DFT results

When orthorhombic cobalt orthoborate (Co3(BO3)2) (Pnnm) is calculated with r²SCAN+U, the mass that the first step gives off as O2 is 9.1 %.